First-principles data

When Ba$_3$InRu$_2$O$_9$ [P$\bar{3}$m1] is calculated with r2SCAN, the energy above hull is 18 meV/atom, the cohesive energy is 5.25 eV/atom, the states at Fermi level is 0.20 per eV per atom, the unenhanced Sommerfeld coefficient is 7.0 mJ/(mol K²) and the density is 7.14 g/cm³.
When RuSn [Pm$\bar{3}$m] is calculated with PBEsol+DMFT, the electronic heat capacity coefficient γ is 0.874 mJ/(mol K²).
We ran r²SCAN+rVV10 on NaAcS$_2$ [I4$_1$/amd] and found that its vibrational entropy (50 K) is 18.4 J/(mol K), its vibrational entropy (100 K) is 54.0 J/(mol K), its vibrational entropy (200 K) is 109.6 J/(mol K), its vibrational entropy (298 K) is 146.4 J/(mol K), its vibrational entropy (600 K) is 214.4 J/(mol K) and its vibrational entropy (1000 K) is 264.8 J/(mol K).
When ScAm6O12 [R-3] is calculated with r2SCAN, the energy above hull is 15 meV/atom, the cohesive energy is 6.00 eV/atom, the states at Fermi level is 0.52 per eV per atom, the unenhanced Sommerfeld coefficient is 23.6 mJ/(mol K²), the density is 10.35 g/cm³ and the formation energy with spin-orbit coupling is -3.353 eV/atom.
We ran r2SCAN on AuSn with Pd on 5 of 10 Au sites and Al on 2 of 10 Sn sites and found that its volume change on forming from the elements is -0.908 %, its heat of formation is -0.406 eV/atom and its energy above competing phases is 0.049 eV/atom.
When ZrCoGe [Pnma] is calculated with PBEsol+DMFT, the electronic heat capacity coefficient γ is 6.405 mJ/(mol K²).
When Y$_3$NiSn$_7$ [Amm2] is calculated with r2SCAN, the energy above hull is 43 meV/atom, the cohesive energy is 4.15 eV/atom, the states at Fermi level is 0.38 per eV per atom, the unenhanced Sommerfeld coefficient is 9.9 mJ/(mol K²), the density is 7.13 g/cm³ and the formation energy with spin-orbit coupling is -0.528 eV/atom.
When MnPd$_8$Au$_2$ [C2/m] is calculated with r2SCAN, the energy above hull is 2 meV/atom, the cohesive energy is 4.08 eV/atom, the states at Fermi level is 0.79 per eV per atom, the unenhanced Sommerfeld coefficient is 20.5 mJ/(mol K²), the density is 12.76 g/cm³ and the formation energy with spin-orbit coupling is -0.185 eV/atom.
We ran r2SCAN on CrN2 [P-6m2] and found that its vibrational entropy (50 K) is 0.3 J/(mol K), its vibrational entropy (100 K) is 1.8 J/(mol K), its vibrational entropy (200 K) is 11.1 J/(mol K), its vibrational entropy (298 K) is 24.0 J/(mol K), its vibrational entropy (600 K) is 60.3 J/(mol K) and its vibrational entropy (1000 K) is 94.2 J/(mol K).
We ran r²SCAN+rVV10 on LiTl$_2$RhBr$_6$ [P$\bar{3}$m1] and found that its vibrational entropy (50 K) is 119 J/(mol K), its vibrational entropy (100 K) is 231 J/(mol K), its vibrational entropy (200 K) is 379 J/(mol K), its vibrational entropy (298 K) is 473 J/(mol K), its vibrational entropy (600 K) is 644 J/(mol K) and its vibrational entropy (1000 K) is 771 J/(mol K).
We ran PBEsol+DMFT on MnB4 [Immm] (+1.5% shear strain between [001] and [100]) and found that its electronic heat capacity coefficient γ is 10.655 mJ/(mol K²).
When NiZn$_2$O$_4$ [Imma] (biaxially strained by -2.25% in the (010) plane, cell otherwise fixed) is calculated with PBEsol+DMFT, the electronic heat capacity coefficient γ is 15.001 mJ/(mol K²).
When Pd$_3$PtAu$_2$ [Cmmm] is calculated with r2SCAN, the energy above hull is 44 meV/atom, the cohesive energy is 4.18 eV/atom, the states at Fermi level is 1.03 per eV per atom, the unenhanced Sommerfeld coefficient is 14.58 mJ/(mol K²), the density is 15.91 g/cm³ and the formation energy with spin-orbit coupling is -0.056 eV/atom.
We ran r²SCAN+rVV10 on MgGaAlSe$_4$ [I$\bar{4}$] and found that its isochoric heat capacity (50 K) is 52.5 J/(mol K), its isochoric heat capacity (100 K) is 100.8 J/(mol K), its isochoric heat capacity (200 K) is 145.6 J/(mol K), its isochoric heat capacity (298 K) is 160.3 J/(mol K), its isochoric heat capacity (600 K) is 170.8 J/(mol K) and its isochoric heat capacity (1000 K) is 172.9 J/(mol K).
We ran r2SCAN on HfNbN2 [Pbcm] and found that its energy above hull is 57 meV/atom, its cohesive energy is 7.16 eV/atom, its states at Fermi level is 0.29 per eV per atom, its unenhanced Sommerfeld coefficient is 2.68 mJ/(mol K²), its density is 11.17 g/cm³ and its formation energy with spin-orbit coupling is -1.569 eV/atom.
When PdAg [Fd$\bar{3}$m] is calculated with PBEsol+DMFT, the electronic heat capacity coefficient γ is 1.912 mJ/(mol K²).
We ran r2SCAN on Ca$_2$MgSn [P4/mmm] and found that its energy above hull is 109 meV/atom, its cohesive energy is 2.75 eV/atom, its states at Fermi level is 0.30 per eV per atom, its unenhanced Sommerfeld coefficient is 2.80 mJ/(mol K²), its density is 3.27 g/cm³ and its formation energy with spin-orbit coupling is -0.471 eV/atom.
When Au$_3$In$_2$ co-doped with Zn (5 of 12 Au sites) and Ga (4 of 8 In sites) is calculated with r2SCAN (remark: it fails the test of stability), the volume change on forming from the elements is 2.95 %, the heat of formation is -0.169 eV/atom and the energy above competing phases is 0.073 eV/atom.
We ran r2SCAN on TaAuAl [I4mm] and found that its energy above hull is 86 meV/atom, its cohesive energy is 5.25 eV/atom, its states at Fermi level is 0.56 per eV per atom, its unenhanced Sommerfeld coefficient is 3.99 mJ/(mol K²), its density is 13.62 g/cm³ and its formation energy with spin-orbit coupling is -0.276 eV/atom.
Experiment gives IrO2 (P42/mnm) a linear thermal expansion coefficient of 1.7 10⁻⁶/K (along c, 300 K) and a heat capacity of 57.3 J/(mol K) (298 K). Experiment gives IrO2 (tetragonal, P42/mnm) a standard entropy of 51 J/(mol K) (298 K). When IrO2 [Pa-3] is calculated with PBEsol, the lowest optical phonon at the zone centre (negative if imaginary) is 187.5 cm⁻¹, the mean linear thermal expansion coefficient at 300 K is 3.982 10⁻⁶/K, the mean Grüneisen parameter at 300 K is 1.285, the heat capacity at constant pressure at 300 K is 53.61 J/(mol K) and the entropy at 298.15 K is 46.29 J/(mol K).
We ran r2SCAN on ZrAu$_6$Zn$_5$ [Cmmm] and found that its energy above hull is 44 meV/atom, its cohesive energy is 3.08 eV/atom, its states at Fermi level is 0.28 per eV per atom, its unenhanced Sommerfeld coefficient is 7.9 mJ/(mol K²), its density is 13.44 g/cm³ and its formation energy with spin-orbit coupling is -0.292 eV/atom.
When Ni$_4$BeSi [P4/mmm] is calculated with r²SCAN, harmonic, at constant volume, the harmonic heat capacity at 298 K by r2SCAN is 127.8 J/(mol K).
When Gd3YO6 [Ia-3] is calculated with r²SCAN, quasi-harmonic to first order, at constant pressure, with the electrons' part, if any, the heat capacity at constant pressure at 300 K by r2SCAN is 209 J/(mol K).
When YFeGa [P4/nmm] (-2% equibiaxial strain in (110)) is calculated with PBEsol+DMFT, the electronic heat capacity coefficient γ is 5.001 mJ/(mol K²).
When TiV$_2$O$_7$ [P1] is calculated with r²SCAN+U, harmonic, the ratio of the lowest phonon gap's upper edge to its lower (1 if there is no gap) by r2SCAN+U is 1, the zero-point energy by r2SCAN+U is 74.8 meV per atom and the vibrational entropy at 298 K by r2SCAN+U is 181 J/(mol K).
We ran PBEsol+DMFT on WNb$_2$S$_6$ [P$\bar{6}$m2] and found that its electronic heat capacity coefficient γ is 14.733 mJ/(mol K²).
We ran r2SCAN on GdRuO$_4$ [P$\bar{1}$] and found that its isochoric heat capacity (50 K) is 18.0 J/(mol K), its isochoric heat capacity (100 K) is 48.0 J/(mol K), its isochoric heat capacity (200 K) is 93.0 J/(mol K), its isochoric heat capacity (298 K) is 116.4 J/(mol K), its isochoric heat capacity (600 K) is 139.2 J/(mol K) and its isochoric heat capacity (1000 K) is 145.8 J/(mol K).
When Cr$_2$Fe$_3$Al$_3$ [Immm] is calculated with r2SCAN, the energy above hull is 142 meV/atom, the cohesive energy is 4.04 eV/atom, the states at Fermi level is 0.54 per eV per atom, the unenhanced Sommerfeld coefficient is 10.24 mJ/(mol K²) and the density is 5.96 g/cm³.
We ran r²SCAN+U on MgMn$_2$O$_4$ [I4$_1$/a] and found that its isochoric heat capacity (50 K) is 9.8 J/(mol K), its isochoric heat capacity (100 K) is 40.6 J/(mol K), its isochoric heat capacity (200 K) is 98.7 J/(mol K), its isochoric heat capacity (298 K) is 130.2 J/(mol K), its isochoric heat capacity (600 K) is 161.0 J/(mol K) and its isochoric heat capacity (1000 K) is 169.4 J/(mol K).
When Ra$_2$YCo$_3$O$_7$ [P2/m] is calculated with r²SCAN+U, the energy above hull is 63 meV/atom, the states at Fermi level is 0.07 per eV per atom, the unenhanced Sommerfeld coefficient is 2.1 mJ/(mol K²), the density is 7.58 g/cm³ and the formation energy with spin-orbit coupling is -2.203 eV/atom.
When Ca$_2$Pt$_3$Ge$_5$ [Cmc2$_1$] is calculated with r2SCAN, the energy above hull is 31 meV/atom, the cohesive energy is 4.77 eV/atom, the states at Fermi level is 0.28 per eV per atom, the unenhanced Sommerfeld coefficient is 6.5 mJ/(mol K²), the density is 9.32 g/cm³ and the formation energy with spin-orbit coupling is -0.695 eV/atom.
When WMoRh$_4$ [C2/m] is calculated with r2SCAN, the energy above hull is 81 meV/atom, the cohesive energy is 6.07 eV/atom, the states at Fermi level is 1.01 per eV per atom, the unenhanced Sommerfeld coefficient is 14.28 mJ/(mol K²), the density is 13.39 g/cm³ and the formation energy with spin-orbit coupling is -0.174 eV/atom.